r2SCAN+U gives Ba2CrOsO6 (No. 164) a density of 7.07 g cm⁻³.
r2SCAN predicts that Na2UTcO6 (No. 14) has a density of 6.37 g cm⁻³, an energy relative to competing phases of 3 meV atom⁻¹ and a cohesive energy of 5.56 eV/atom.
PBE force theorem, Monte Carlo predicts that Fe8C (No. 139) (transition: Curie) has a TC from force-theorem Jij of 1360 K.
PBEsol gives ScInN2 (No. 123) (pressurized to 12 GPa) (remark: doubtful) an electron band mass of 0.30 m_e.
r2SCAN+rVV10 gives CrTaCl7 (No. 131) a density of 3.29 g cm⁻³, an energy relative to competing phases of 95 meV atom⁻¹, a cohesive energy of 3.88 eV/atom and a total DOS at the Fermi energy of 0.22 per eV per atom.
r2SCAN gives PbCl2-type europous chloride a calculated band gap Eg of 1.36 eV.
PET-OMAD-S (machine-learned potential) gives magnesium germanium nitride (No. 156) (+3% (0001) biaxial strain) an E(ε) − E(0) of 18.73 meV atom⁻¹ and an average in-plane stress (σxx + σyy)/2 (tensile > 0) of 7.870 GPa.
PBEsol predicts that Nb3Ir (No. 223) has a softest optical mode frequency at q = 0 (negative if unstable) of 107.9 cm^-1, an electron-phonon coupling constant λ of 0.667 and an electron mean free path λ (300 K) of 3.867 nm.
r2SCAN predicts that Cs2Mg3W4O16 (No. 122) has a static dielectric constant κ of 5.5.
r2SCAN+D3(BJ) gives a two-dimensional structure of WMoTe4 (No. 31) (2 layers thick) a cleavage energy of 0.43 J m⁻².
r2SCAN predicts that diamond cubic elemental silicon (No. 227) has a bulk modulus K of 97 GPa. In the lab, it shows a bulk modulus of 99 GPa (diamond).
PBE gives W3Al (No. 223) a density of 15.38 g cm⁻³, an energy relative to competing phases of -12 meV atom⁻¹, a cohesive energy of 7.22 eV/atom and a total DOS at the Fermi energy of 0.42 per eV per atom.
r2SCAN+rVV10 gives Cs2HfF6 (P-3m1) a minimum optical phonon frequency at q = 0 of 64 cm^-1 and an ω_max(Γ) with LO–TO splitting of 586 cm^-1.
r2SCAN gives epsilon-oxovanadium(V) phosphate (No. 9) a density of 3.29 g cm⁻³, an energy relative to competing phases of -72 meV atom⁻¹ and a cohesive energy of 5.61 eV/atom.
r2SCAN predicts that Hf2Ni21B6 (No. 225) has an E_form of -0.38 eV/atom.
PET-OMAD-S (machine-learned potential) predicts that W2RuPt (No. 25) has a softest optical mode frequency at q = 0 (negative if unstable) of 81.53 cm^-1.